Formula	Space group	System	Theory	Result
TiFeGa2	P4/mmm	-	r2SCAN	mean atoms-in-molecules (AIM) charge on Ti 1.22 e; mean atoms-in-molecules (AIM) charge on Fe -0.14 e; mean atoms-in-molecules (AIM) charge on Ga -0.54 e
CuZn(SO4)2	P21/c	at 300 K	r2SCAN	lattice contribution to the thermal conductivity 2.5 W m⁻¹ K⁻¹; phonon thermal conductivity of the isotopically pure crystal 2.5 W m⁻¹ K⁻¹; lattice thermal conductivity at a crystallite size of 100 nm 2.1 W m⁻¹ K⁻¹; lattice component of thermal diffusivity 1.1 mm²/s; C_V/V 2.37 MJ/(m³ K); heat-capacity-weighted anharmonic linewidth-to-frequency ratio in percent 2.7
Sc3Co8Ga	R3m	-	r2SCAN	net magnetic moment μ 0.91 Bohr magnetons per atom
Rb2MnSiS4	Fddd	-	r2SCAN+rVV10	energy above the ground-state hull 1 meV atom⁻¹; cohesive energy E_c 4.05 eV/atom; crystallographic density D_x 2.88 g/cm3